{"compound": "monoclinic Co2SiP", "space_group": "P2_1/c, No. 14", "method": "DFT-r2SCAN", "volume of the conventional unit cell [Å³]": 180.8, "number of formula units Z": 4}
{"compound": "Sr4Ir2NiPtGa8", "space_group": "Cm", "method": "DFT-r2SCAN", "unit-cell volume [Å³]": 677.7, "number of formula units Z": 2}
{"compound": "Rb2PdF3I", "space_group": "Amm2", "method": "PET-MAD-S 1.6+D3(BJ) (machine-learned potential)", "unit cell volume (14 atoms) [Å³]": 319.2}
{"compound": "triclinic SnPbCl4", "space_group": "P-1, No. 2", "method": "PET-OMat-S (machine-learned potential)", "unit cell volume [Å³]": 369.6, "number of atoms in the cell": 12}
{"compound": "tetragonal AgCuHgSnS4", "space_group": "I-4, No. 82", "method": "DFT-r2SCAN", "unit cell volume [Å³]": 366.8, "number of atoms in the cell": 16}
{"compound": "LiAg2Al3O6", "space_group": "C2/m", "method": "DFT-PBEsol", "cell volume V (24 atoms) [Å³]": 255.1}
{"compound": "K4Pb3O8", "space_group": "R-3m", "method": "DFT-r2SCAN", "cell volume V (hexagonal axes) [Å³]": 800.5, "number of formula units Z": 3}
{"compound": "NiAs-type AlAs", "space_group": "P63/mmc", "method": "GFN1-xTB (tight binding)", "remark": "doubtful: it relaxed to a cell whose proportions differ from the given one's by over 8%", "unit-cell volume [Å³]": 66.95, "number of formula units Z": 2}
{"compound": "orthorhombic AgCu4CoSn2", "space_group": "Pmm2, No. 25", "method": "DFT-r2SCAN", "unit cell volume (8 atoms) [Å³]": 119.4}
{"compound": "orthorhombic ordered In0.8Ga0.2Sb0.2As0.8", "space_group": "Imm2, No. 44", "method": "DFT-PBEsol", "unit-cell volume [Å³]": 565.4, "number of atoms in the cell": 20}
{"compound": "hexagonal LiTh2Co3", "space_group": "P6_3/mmc, No. 194", "method": "DFT-r2SCAN", "unit cell volume [Å³]": 205.3, "number of atoms in the cell": 12, "volume per atom [Å³]": 17.11}
{"compound": "rhombohedral MoPoO6", "space_group": "R-3, No. 148", "method": "r2SCAN+U", "unit cell volume (hexagonal axes, 24 atoms) [Å³]": 307.7}
{"compound": "orthorhombic RbMoO2(AsO4)", "space_group": "Fddd, No. 70", "method": "DFT-r2SCAN", "volume of the conventional unit cell (Z = 16) [Å³]": 2324, "volume per atom [Å³]": 16.14}
{"compound": "HfNI", "space_group": "P4/nmm", "method": "r2SCAN+rVV10", "unit cell volume [Å³]": 130.2, "number of formula units Z": 2}
{"compound": "rhombohedral Ba4Te3", "space_group": "R-3m, No. 166", "method": "r2SCAN+rVV10", "unit cell volume (hexagonal axes) [Å³]": 1013, "number of atoms in the cell": 21}
{"compound": "monoclinic Hf2GePtS8", "space_group": "C2/m, No. 12", "method": "MACE-MPA-0 (machine-learned potential)", "cell volume (24 atoms) [Å³]": 525.2}
{"compound": "hexagonal MgPtAu3ScO6", "space_group": "P6_322, No. 182", "method": "DFT-r2SCAN", "unit cell volume [Å³]": 314.2, "number of atoms in the cell": 24}
{"compound": "rhombohedral PbZnSeTe", "space_group": "R3m, No. 160", "method": "DFT-PBE", "cell volume V (hexagonal axes) [Å³]": 355.6, "number of formula units Z": 3}
{"compound": "orthorhombic AsVO4", "space_group": "Cmcm, No. 63", "method": "SevenNet-0 (machine-learned potential)", "unit-cell volume (24 atoms) [Å³]": 298.9}
{"compound": "tetragonal Mn3RhPd12", "space_group": "P4/mmm, No. 123", "method": "DFT-r2SCAN", "conventional cell volume (16 atoms) [Å³]": 237.3}
{"compound": "trigonal Fe2Co3Si", "space_group": "P-3m1, No. 164", "method": "DFT-HSE06", "volume of the unit cell [Å³]": 68.01, "number of formula units Z": 1}
{"compound": "CuAgAl2Te4", "space_group": "Ama2", "method": "DFT-PBEsol", "cell volume V (32 atoms) [Å³]": 916.1, "volume per atom [Å³]": 28.63}
{"compound": "Al2NP", "space_group": "Amm2", "method": "DFT (LDA)", "volume of the unit cell (24 atoms) [Å³]": 374.1}
{"compound": "orthorhombic MgPtPdAu", "space_group": "Pmmm, No. 47", "method": "PET-OMAD-S (machine-learned potential)", "cell volume (Z = 1) [Å³]": 61.74}